Calculated properties

PBE run on RuCo in R-3m finished: volume of the conventional unit cell (hexagonal axes, Z = 3) = 74.76 Å³
PBEsol run on Ba₄I₄S₃Se in #5 finished: cell volume (Z = 2) = 853.7 Å³
r²SCAN run on TiSnO₄ (titanium tin oxide) in #65 finished: unit-cell volume = 135.0 Å³, number of formula units Z = 2, volume per atom = 11.25 Å³
PBEsol run on MoRu₂Co intermetallic in #123 finished: cell volume (Z = 1) = 51.82 Å³, volume per atom = 12.96 Å³
r²SCAN+rVV10 run on KSc₂F₇ (potassium scandium fluoride) in #65 finished: conventional cell volume (Z = 2) = 276.0 Å³
r²SCAN run on PdSn intermetallic in #194 finished: conventional cell volume (4 atoms) = 80.48 Å³, volume per atom = 20.12 Å³
LDA run on Li₂MnSnS₄ (lithium manganese tin sulfide) in #121 finished: unit cell volume (16 atoms) = 327.4 Å³
r²SCAN+rVV10 run on F₃HMg in #11 finished: volume of the unit cell (Z = 2) = 100.6 Å³, volume per atom = 10.06 Å³
r²SCAN run on Mg₅CdBi₄ intermetallic in #160 finished: unit cell volume (hexagonal axes, 60 atoms) = 1741 Å³, volume per atom = 29.02 Å³
PBEsol run on AlAs₃Ga₄Sb₂ in #160 finished: conventional cell volume (hexagonal axes, 30 atoms) = 750.7 Å³
r²SCAN run on Ti₃GaAl₂ intermetallic in #65 finished: conventional cell volume = 380.2 Å³, number of formula units Z = 4
r²SCAN run on LiNiGa6 in P4/mmm finished: unit cell volume = 136.6 Å³, number of formula units Z = 1, volume per atom = 17.07 Å³
PBEsol run on ZrHfMo in P3m1 finished: cell volume (Z = 1) = 57.06 Å³, volume per atom = 19.02 Å³
PBEsol run on Ga₃AlN₄ (gallium aluminum nitride) in #215 finished: volume of the conventional unit cell = 89.09 Å³, number of formula units Z = 1, volume per atom = 11.14 Å³
PBEsol run on CuAl2-type NiTa₂ in #140 finished: unit-cell volume (12 atoms) = 183.0 Å³
PET-OMAD-S (machine-learned potential) run on Zr₄TiIn₅ intermetallic in #123 finished: cell volume V = 206.5 Å³, number of formula units Z = 1
r²SCAN run on As₂Ga₆NPSb₂ in #6 finished: volume of the unit cell (Z = 1) = 265.7 Å³
revPBE+D3 run on Ni3(BO3)2 in Pnnm (remark: D3 may have made this false) finished: volume of the unit cell (Z = 2) = 202.0 Å³
PET-OMat-S+D3(BJ) (machine-learned potential) run on Zr3S5Te in R3 finished: conventional cell volume (hexagonal axes) = 631.1 Å³, number of formula units Z = 3
PBEsol run on Ti₂AlB₆ (titanium aluminum boride) in #166 finished: unit-cell volume (hexagonal axes, 27 atoms) = 226.1 Å³
PET-MAD-S 1.6 (machine-learned potential) run on aluminum monosulfide in #58 finished: unit cell volume = 183.0 Å³, number of atoms in the cell = 8
EAM (force field) run on NiAg₃ intermetallic in #123 finished: volume of the conventional unit cell (Z = 1) = 63.53 Å³
GAM run on Ta₂Ru intermetallic in #123 finished: unit-cell volume (6 atoms) = 99.90 Å³
MACE-MPA-0 (machine-learned potential) run on hafnium oxide in #61 finished: unit cell volume (24 atoms) = 318.8 Å³